Calculated properties

Crystal  Symmetry  Theory  Result
ErICl2  C2/m  r²SCAN+rVV10  out-of-plane hole effective mass (⊥ ab) 3.2 m_0; effective hole mass parallel to a 13 m_0; hole effective mass along the b axis 21 m_0
MgRbScSe₃  #11  r²SCAN+rVV10  effective mass of holes at 13° to the bc-plane normal 0.54 m_0; hole effective mass along the b axis 1.6 m_0; hole effective mass at 13° from the c axis 2.1 m_0
BeCl₃Cs  #12  r²SCAN+rVV10  hole effective mass along the b axis 3.7 m_0; hole effective mass at 9° from the normal to the ab plane 5.3 m_0; hole effective mass at 9 degrees from the crystallographic a direction 22 m_0
FeHfBr6  C2/c  r²SCAN+U+rVV10  effective hole mass parallel to a 3.7 m_0; hole effective mass along the b axis 28 m_0; c-axis hole effective mass 32 m_0
Ba2Sr2Sb3  C2/m  r²SCAN+rVV10  effective hole mass parallel to a 1.1 m_0; hole effective mass along the b axis 1.6 m_0; out-of-plane hole effective mass (⊥ ab) 8.5 m_0
(C₄H₆O₄)(CH₄N₂S)₂  #2  r²SCAN+rVV10  hole effective mass along [101] 1.1 m_0; hole effective mass m_h* at 20° from the b* axis 40 m_0
HfRb₂S₆Sc₂  #12  r²SCAN+rVV10  effective hole mass parallel to a 0.46 m_0; hole effective mass along the b axis 0.48 m_0; out-of-plane hole effective mass (⊥ ab) 27 m_0
BaSm2CoO5  Immm  r²SCAN+U  effective hole mass parallel to a 2.2 m_0; c-axis hole effective mass 12 m_0; hole effective mass along the b axis 32 m_0
As₂LiNbO₆  #5  r²SCAN  hole effective mass at 15 degrees from the crystallographic a direction 3.5 m_0; hole effective mass at 15° from the normal to the ab plane 3.7 m_0; hole effective mass along the b axis 8.1 m_0
O₈Rb₃Ta₂Y  #164  r²SCAN  ab-plane hole mass 4.7 m_0; c-axis hole effective mass 4.1 m_0
Br₄IRb  #15  r²SCAN+rVV10  hole effective mass at 20° from the normal to the ab plane 2.3 m_0; hole effective mass at 20 degrees from the crystallographic a direction 3.1 m_0; hole effective mass along the b axis 4.6 m_0
Na3NdTb2Se6  C2/m  r²SCAN+rVV10  effective hole mass parallel to a 0.77 m_0; hole effective mass along the b axis 0.78 m_0; out-of-plane hole effective mass (⊥ ab) 1.5 m_0
LiNa₃O₅W  #2  r²SCAN  m_h* (2° from b) 1.8 m_0; effective mass of holes at 3° to the bc-plane normal 13 m_0
rutile F₂Mg  #136  r²SCAN  ab-plane hole mass 3.1 m_0; c-axis hole effective mass 3.7 m_0
BF₃S₂  #15  r²SCAN+rVV10  c-axis hole effective mass 0.49 m_0; hole effective mass along the b axis 14 m_0; hole effective mass perpendicular to the bc plane 19 m_0
Br₄SnSr  #12  r²SCAN+rVV10  out-of-plane hole effective mass (⊥ ab) 0.79 m_0; hole effective mass along the b axis 0.93 m_0; effective hole mass parallel to a 2.9 m_0